Simulation summary

CsNi$_2$As$_2$ (space group I4/mmm, tetragonal) | r2SCAN+rVV10 | E$_{form}$ -0.46 eV per atom
YbPdAl (space group Cmcm, orthorhombic) | r2SCAN | E$_{form}$ -0.81 eV per atom
CsSbSe$_2$ (space group P2$_1$/c, monoclinic) | r2SCAN+rVV10 | E$_{form}$ -0.85 eV per atom
Os<sub>4</sub>Cu<sub>3</sub>CeO<sub>12</sub> (space group Im-3) | r2SCAN+U | E$_{form}$ -1.33 eV per atom
MnMo$_2$I$_8$ (space group C2/m, monoclinic) | r2SCAN+U+rVV10 | E$_{form}$ -0.48 eV per atom
BaAg3Sb2 (space group C2/m) | r2SCAN | E$_{form}$ -0.40 eV per atom
EuTiTaO$_6$ (space group Cm, monoclinic) | r2SCAN | E$_{form}$ -3.27 eV per atom
Ba$_3$MnO$_5$ (space group I4/mcm, tetragonal) | PBE | E$_{form}$ -2.40 eV per atom
lithium chloride (space group Pnma, orthorhombic) | r2SCAN | E$_{form}$ -2.06 eV per atom; vs expt.: LiCl (cubic, Fm-3m): formation enthalpy -408 kJ/mol, or -2.11 eV/atom
NaCaBi (space group Pnma) | r2SCAN+rVV10 | E$_{form}$ -0.85 eV per atom
Ca5Rh6Sb6 (space group Im-3m) | r2SCAN | E$_{form}$ -0.85 eV per atom
RbReO$_2$Cl$_4$ (space group P1, triclinic), no spin | r2SCAN+rVV10 | E$_{form}$ -1.45 eV per atom
RbSmTe$_2$ (space group R$\bar{3}$m, rhombohedral) | r2SCAN+rVV10 | E$_{form}$ -1.66 eV per atom
chalcopyrite magnesium silicon diphosphide | r2SCAN | E$_{form}$ -0.53 eV per atom
Ge2SSe (space group R-3m) | PBEsol | E$_{form}$ -0.25 eV per atom
BaY$_2$NiO$_5$ (space group Immm, orthorhombic) | PBE | E$_{form}$ -2.70 eV per atom